Computed values

PBEsol+DMFT predicts that Mo₂SSeTe₂ (No. 156) has a max. long-lived d moment (PM state) of 0.061 Bohr magnetons, a maximum instantaneous local moment of a d shell of 1.763 Bohr magnetons and a quasiparticle mass enhancement factor m*/m_b of 1.075. MGGAC predicts that MgTiRh₄Zn₂ (No. 123) (+3.6% [100]/[001] shear strain) has an electronic DOS in a window of about ±0.2 eV centered on the Fermi energy of 0.351 states/eV per atom. LDA gives Ni2MnGa (I4/mmm) an electronic DOS in a window of about ±0.2 eV centered on the Fermi energy of 0.638 states/eV per atom, a ⟨v_F⟩ of 3.087 10⁵ m/s, a DOS spin polarization near E_F of -21.84 %, a maximum site-projected spin moment of 2.917 Bohr magnetons, a spin-orbit-induced magnetic anisotropy energy (positive for an easy axis) of -0.171 meV/atom and an E_MCA/V (easy axis positive) of -2.450 MJ/m³. Experiment gives Ni2MnGa (martensite) a magnetic anisotropy constant of 0.117 MJ/m³. Experiment gives Ni2MnGa (phase not stated) an ordered moment of 2.8 μB (for Mn, 100 K, polarised neutron diffraction). HSE06 gives sodium aluminum iodide (No. 82) a minimum optical phonon frequency ω_min at the Γ point (imaginary modes negative) of 16.04 cm-1.